Calculated properties

crystal & space group & system & method & remark & result \\
\hline
amorphous SiO2 & - & Ge on Si's site, mean over sites, Fermi level at the valence band's top, against Ge and Si & r2SCAN meta-GGA & the same calculation in HSE06 failed its lab check; a learned potential made the glass; only 1 of 6 sites gave a value & E$_f$ (q = +1) 4.49 eV \\
PdTa & P4/nmm & point defect Be$_{Pd}$, 1/16 substitution & r2SCAN meta-GGA & - & mean density of states in a window of roughly ±0.4 eV centred on E$_F$ 0.594 states/eV per atom \\
Pu$_2$ScBr$_6$ & C2/m & - & r2SCAN+rVV10 shifted to the HSE06 gap & - & calculated absorption onset energy minus bandgap 0.02 eV; lowest photon energy with direct absorption coefficient α$_{dir}$ ≥ 10 μm⁻¹ 0.90 eV; ideal solar cell efficiency for a 0.5 μm thick absorber with direct absorption only 27.9 % \\
MnTlLiCl$_6$ & P312 & - & r2SCAN+U+rVV10 & - & paramagnetic Curie–Weiss temperature -50 K \\
Rh$_3$IrTa$_{12}$ & Fm$\bar{3}$ & - & r2SCAN meta-GGA & - & E$_f$ -0.40 eV atom⁻¹ \\
PtNiGeO$_6$ & P$\bar{3}$1c & - & HSE06 hybrid DFT & - & calculated bandgap E$_g$ for a single spin orientation 4.49 eV \\
ZnMg$_2$CaF$_8$ & Cmmm & evaluated at temperature T = 300 K & r2SCAN meta-GGA & - & median mean free path (MFP) of heat-conducting phonons 12 nm; median group velocity v$_g$ of the heat carriers 3.1 km s⁻¹; median τ of heat-carrying phonons 3.5 ps \\
MnTi$_2$Hf(011) slab & Immm & top layer Ti, then Mn and, on the other side, top layer Hf, then Ti & r2SCAN meta-GGA & - & avg. surface energy γ$_s$ 2.35 J/m2; directionally averaged mean tensile surface stress f 2.1 N/m \\
Cs3Tb3PuS8 & R-3m & - & r2SCAN+rVV10 & - & occupation n_3p per S atom 4.8; occupied S 3p band centre relative to the VBM -1.75 eV \\
Cs3Sn2Br4Cl3 & Immm & - & r2SCAN+rVV10 & - & formation energy relative to the convex hull 16 meV per atom; atomisation energy per atom 3.21 eV atom⁻¹; density ρ 3.85 g/cm^3; ΔH$_f$ (incl. SOC) -1.605 eV atom⁻¹ \\
AgInSn2 & R3m & - & r2SCAN meta-GGA & - & bare plasma frequency ω$_{pl}$ 7.27 eV; rms electron group velocity at E$_F$ 10.7 ×10⁵ m/s; ρλ 10.5 ×10⁻¹⁶ Ω m²; smallest principal plasma frequency 6.68 eV; ħω_p (max) 8.31 eV; resistivity–mean free path product along the best axis 8.16 ×10⁻¹⁶ Ω m² \\
BeZnTe$_2$ & Pca2$_1$ & - & r2SCAN meta-GGA & - & calculated minimum vertical gap between the valence and conduction bands 2.38 eV \\
CdMgS$_2$ & P$\bar{4}$m2 & - & r2SCAN meta-GGA & - & density of states effective mass for electrons 0.24 m_0; 300 K effective density of conduction-band states N$_C$ 2.9e+18 cm⁻³; energy separation between the two lowest conduction bands 1.51 eV; valence-band hole effective mass 1.2 m_0; hole DOS mass m$_{dh}$ 2.3 m_0; valence-band effective DOS at 300 K 8.7e+19 cm⁻³ \\
NbLi$_4$O$_4$ & I4/m & - & r2SCAN meta-GGA & has imaginary modes; may be too low, without LO-TO splitting & highest lattice vibrational frequency 764 1/cm \\
film of bcc tantalum(110) on CsCl-type thorium monotelluride (110) & - & - & r2SCAN+rVV10 & - & interface separation energy 2.76 J/m2; shortest interfacial contact distance 2.92 Å; contact potential difference Φ(film) − Φ(substrate) 2.33 eV \\
ZnBa$_2$As$_2$ & Cmc2$_1$ & - & r2SCAN+rVV10 & - & mean vibrational wavenumber of the Ba sublattice 85 1/cm; mean vibrational wavenumber of the Zn sublattice 129 1/cm; mean vibrational wavenumber of the As sublattice 132 1/cm \\